CaAl<sub>2</sub>Sb<sub>2</sub>O<sub>7</sub> (R32) by r2SCAN meta-GGA → second-order elastic constant C<sub>11</sub> 140 GPa, second-order elastic constant C<sub>12</sub> 70.7 GPa, second-order elastic constant C<sub>13</sub> 22.6 GPa, second-order elastic constant C<sub>33</sub> 118 GPa, second-order elastic constant C<sub>44</sub> 17.3 GPa, second-order elastic constant C<sub>14</sub> 1.7 GPa
Np<sub>2</sub>SnF<sub>11</sub> (Ibam) by r2SCAN+U → magnetization 0.36 T, degree of spin polarisation at the Fermi energy 100 %
3R-LaCuO<sub>2</sub>, vanadium replacing copper, 1 in 8 by DFT-LDA (remark: doubtful: it includes the strain energy of another functional's geometry) → substitutional energy 0.42 eV
SrAl<sub>2</sub>Sn<sub>2</sub> (I4/mmm) by HSE06 hybrid DFT → calculated band gap 0.00 eV
Cu<sub>2</sub>Al<sub>2</sub>Te<sub>3</sub>Se (C2), hole-type charge carriers by r2SCAN with spin–orbit coupling → maximum PF/τ at room temperature 7.2 ×10¹⁰ W/(m K² s), maximum PF/τ at 600 K 27 ×10¹⁰ W/(m K² s), maximum PF/τ at 900 K 47 ×10¹⁰ W/(m K² s)
SrAmVO4 (I4mm) by r2SCAN+U → enthalpy of formation -3.00 eV per atom
Ba12FeSi3S20 (Pm) by r2SCAN+rVV10 → rms atomic displacement of barium per Cartesian direction at 0 K 0.041 angstrom, rms atomic displacement of iron per Cartesian direction at 0 K 0.044 angstrom, rms atomic displacement of silicon per Cartesian direction at 0 K 0.047 angstrom, rms atomic displacement of sulfur per Cartesian direction at 0 K 0.057 angstrom
chalcopyrite AgGaSe2 (I-42d), Ag on Ga's site by HSE06 hybrid DFT → E(0/-) - E<sub>VBM</sub> 0.45 eV, E<sub>CBM</sub> - E(0/-) 0.95 eV, E(-/2-) - E<sub>VBM</sub> 0.90 eV, E<sub>CBM</sub> - E(-/2-) 0.50 eV